DFT results

With r²SCAN+U, we obtain for UMnO$_4$ (#65) a magnetic moment of 5.00 μB per formula unit.

With r²SCAN, we obtain for spinel Cr$_2$HgSe$_4$ a total spin moment of 6.00 μB/formula unit.

With r²SCAN, we obtain for AlPd$_7$Ca$_2$ (#123) a magnetic moment of 0.00 μB per formula unit.

With SCAN, we obtain for L12 PtNi3 (Pm-3m) a magnetic moment of 2.91 μB per formula unit.

With r²SCAN, we obtain for Co$_5$Fe$_2$ (#12) a net magnetic moment of 15.24 μB per formula unit.

With r²SCAN, we obtain for Pd$_6$FeSb (#123) (remark: other calculations of this phase find no net moment) a magnetic moment per formula unit of 4.70 μB.

With r²SCAN, we obtain for Zn$_{14}$Rh$_3$Y$_2$ (#166) a magnetic moment of 0.00 μB per formula unit.

Calculations on Ni$_6$GeO$_8$ (#186) with PBE+U yield a total magnetic moment of 0.00 μB/formula unit.

Calculations on Ba3Sn2 (R-3) with HSE (remark: the magnetic order is undecided) yield a total spin moment of 0.24 μB per formula unit.

With r²SCAN, we obtain for Sn$_2$Mg$_4$La (#136) a magnetic moment of 0.00 μB per formula unit.

With r²SCAN, we obtain for NaPt2Sb2 (P4/nmm) a magnetic moment of 0.00 μB per formula unit.

With GGA-PBEsol, we obtain for IrNi$_5$Co$_2$ (#139) (remark: another spin order may be lower) a total magnetic moment of 7.64 μB/formula unit.

With B3LYP, we obtain for hexagonal FeGe (P6/mmm) a net magnetic moment of 2.65 μB/formula unit.

Calculations on LiNi4O8 (C2/m) with r²SCAN+U (remark: the magnetic order is undecided) yield a net magnetic moment per formula unit of 1.00 μB.

Calculations on MnHf$_3$Sc$_3$TeSe (#174) with rVV10 (remark: another spin order may be lower) yield a net moment of 0.88 μB/formula unit.

Calculations on InNb3O9 (P21) with r²SCAN yield a magnetic moment of 0.00 μB/formula unit.

With r²SCAN+rVV10, we obtain for rhombohedral GeSe a total magnetic moment per formula unit of 0.00 μB.

With r²SCANh, we obtain for Nb$_2$TaN$_5$ (#12) a magnetic moment of 0.00 μB per formula unit.

Calculations on V$_5$Li$_3$O$_8$ (#10) with r²SCAN+U yield a net magnetic moment of 2.00 μB per formula unit.

Calculations on Ga$_3$CoCa$_2$ (#69) with GGA-PBE yield a total magnetic moment of 0.00 μB/formula unit.

Calculations on Ga$_{16}$O$_{23}$ (#166) with r²SCAN yield a total spin moment of 0.00 μB per formula unit.

With r²SCAN+rVV10, we obtain for C7H5MnNO5 (P21/c) a net moment per formula unit of 0.00 μB.

With r²SCAN, we obtain for Ga$_5$CoY (#123) a magnetic moment per formula unit of 0.00 μB.

With r²SCAN, we obtain for Y$_3$SiN$_2$ (#194) a total magnetic moment per formula unit of 0.00 μB.